When hcp Ru is calculated with PET-MAD-S 1.6 (machine-learned potential), the unit cell volume (2 atoms) is 27.03 Å³.
We ran SG4 on Cd2Hg3S5 (space group R3m) and found that its unit cell volume (hexagonal axes) is 756.5 Å³ and its number of formula units Z is 3.